Calculated properties

Ca$_3$FeCu$_2$O$_6$ [C2/m, No. 12] was studied in DFT (r2SCAN), where its conventional cell volume equals 282.4 Å³ and its number of formula units Z equals 2.
Within r2SCAN+rVV10, Tc$_4$O$_{11}$F$_6$ [P$\bar{1}$, No. 2] is found to have a conventional cell volume of 273.4 Å³ and a number of atoms in the cell of 21.
Within DFT (r2SCAN), MoNiIrSi$_2$ [P2$_1$/m, No. 11] is found to have a conventional cell volume of 1057 Å³ and a number of atoms in the cell of 80.
Co3PtSi8 [Pmmm] was studied in DFT-LDA, where its conventional cell volume (Z = 1) equals 157.1 Å³.